DFT results

According to r2SCAN+U+rVV10 shifted to the HSE06 gap, CuFeI2Br2 (P1) has a 589 nm refractive index along an indicatrix axis inclined at 31° to b of 3.07, a principal refractive index at 589 nm (26° from a) of 3.16 and a refractive index at 589 nm at 51° to the c axis of 4.00. At the r2SCAN shifted to the HSE06 gap level, Li2HgGeO4 (I-42m) shows a real part of the refractive index at 589 nm with the electric field perpendicular to c of 2.02 and a nc(589 nm) of 1.97.